First-principles data

1. monoclinic Y2Al3SnSi (Cm): PET-OMAD-S (machine-learned potential) unit cell volume 287.1 Å³, number of formula units Z 2
2. Hf2N2O (P-3m1): TPSS unit cell volume (5 atoms) 59.14 Å³
3. monoclinic Ge5Sn2C5 (Pm): PBE+D3(BJ) unit cell volume (12 atoms) 195.5 Å³, volume per atom 16.29 Å³
4. 10H-zinc sulphide: r2SCAN unit cell volume 391.0 Å³, number of atoms in the cell 20
5. half-Heusler HoNiSb: MS2 unit cell volume 242.9 Å³, number of atoms in the cell 12
6. Pt2BeGa (Fm-3m): PBEsol unit cell volume (Z = 4) 209.9 Å³
7. monoclinic Sr3Tl6AsP5 (Cm): r2SCAN unit cell volume (30 atoms) 849.3 Å³
8. tetragonal PdIn2 (I4/mcm): TM unit cell volume 240.0 Å³, number of atoms in the cell 12
9. tetragonal LuPt2Ge2 (P4/nmm): r2SCAN unit cell volume (10 atoms) 178.6 Å³
10. CuPt-ordered In2AsSb: PBEsol unit cell volume (hexagonal axes) 377.0 Å³, number of formula units Z 3, volume per atom 31.42 Å³
11. In3AsP2 (Cc): HSE06 unit cell volume (Z = 4) 637.4 Å³
12. tetragonal YGa2Al (P4/mmm): r2SCAN unit cell volume 76.24 Å³, number of formula units Z 1
13. monoclinic LaLu2F3At6 (Cm): HSE06+D3(BJ) unit cell volume 687.6 Å³, number of formula units Z 2
14. rhombohedral WTiSi2 (R-3m): PBEsol unit cell volume (hexagonal axes) 188.2 Å³, number of formula units Z 3
15. tetragonal Cd2PbSiAs4 (I-42m): PET-MAD-S 1.6 (machine-learned potential) unit cell volume (16 atoms) 429.9 Å³
16. rhombohedral Cs2K2BeSb2 (R-3m): r2SCAN unit cell volume (hexagonal axes, 21 atoms) 973.3 Å³
17. rhombohedral TlYCdTe3 (R3m): r²SCAN+rVV10 unit cell volume (hexagonal axes, 18 atoms) 619.6 Å³
18. CsCl-type H4NF: rVV10 unit cell volume (6 atoms) 35.16 Å³
19. orthorhombic barium dititanate (Pmmn): r2SCAN unit cell volume (16 atoms) 241.0 Å³
20. hexagonal BaZnGa (P63/mmc): HSE06 unit cell volume (Z = 2) 177.7 Å³
21. trigonal Pb5Bi2Te8 (P-3m1): r²SCAN+rVV10 unit cell volume 516.0 Å³, number of atoms in the cell 15, volume per atom 34.40 Å³
22. hexagonal La2ZnGaI (P-6m2): r2SCAN unit cell volume 142.2 Å³, number of atoms in the cell 5, volume per atom 28.43 Å³
23. Sr2InTiS5 (Cmc21): r2SCAN unit cell volume (Z = 4) 837.7 Å³
24. monoclinic MnRuIr4 (P2/m): r2SCAN (remark: doubtful) unit cell volume 84.21 Å³, number of formula units Z 1